Computed values

arsenopyrite-type RhP2 (P21/c)
functional: r²SCAN
rms displacement along one axis (P, 0 K): 4.2 pm
rms displacement along one axis (P, 300 K): 5.9 pm
rms displacement along one axis (Rh, 0 K): 2.9 pm
rms displacement along one axis (Rh, 300 K): 5.0 pm

NbInMg$_{2}$O$_{6}$ (R3, no. 146)
functional: r²SCAN
rms displacement along one axis (O, 0 K): 5.4 pm
rms displacement along one axis (O, 300 K): 7.4 pm
rms displacement along one axis (Mg, 0 K): 5.0 pm
rms displacement along one axis (Mg, 300 K): 7.3 pm
rms displacement along one axis (Nb, 0 K): 3.1 pm
rms displacement along one axis (Nb, 300 K): 5.7 pm

HfSiO4 (I41/amd)
functional: r²SCAN
rms displacement along one axis (O, 0 K): 5.2 pm
rms displacement along one axis (O, 300 K): 7.0 pm
rms displacement along one axis (Si, 0 K): 3.7 pm
rms displacement along one axis (Si, 300 K): 5.2 pm
rms displacement along one axis (Hf, 0 K): 2.6 pm
rms displacement along one axis (Hf, 300 K): 4.9 pm

orthorhombic ZnCu$_{2}$SiSe$_{4}$
functional: r²SCAN
rms displacement along one axis (Si, 0 K): 4.8 pm
rms displacement along one axis (Si, 300 K): 8.7 pm
rms displacement along one axis (Cu, 0 K): 5.3 pm
rms displacement along one axis (Cu, 300 K): 12.5 pm
rms displacement along one axis (Zn, 0 K): 4.9 pm
rms displacement along one axis (Zn, 300 K): 11.4 pm

M-Ta$_{3}$LiO$_{8}$
functional: r²SCAN
rms displacement along one axis (Li, 0 K): 9.8 pm
rms displacement along one axis (Li, 300 K): 14.2 pm
rms displacement along one axis (O, 0 K): 5.4 pm
rms displacement along one axis (O, 300 K): 7.9 pm
rms displacement along one axis (Ta, 0 K): 2.8 pm
rms displacement along one axis (Ta, 300 K): 6.3 pm

BaZrB$_{2}$O$_{6}$ (R$\bar{3}$, no. 148)
functional: r²SCAN
rms displacement along one axis (Ba, 0 K): 4.2 pm
rms displacement along one axis (Ba, 300 K): 11.2 pm

WMg$_{3}$N$_{4}$ (Pmn2$_{1}$, no. 31)
functional: r²SCAN
rms displacement along one axis (N, 0 K): 5.2 pm
rms displacement along one axis (N, 300 K): 7.2 pm
rms displacement along one axis (Mg, 0 K): 5.0 pm
rms displacement along one axis (Mg, 300 K): 7.5 pm
rms displacement along one axis (W, 0 K): 2.6 pm
rms displacement along one axis (W, 300 K): 5.4 pm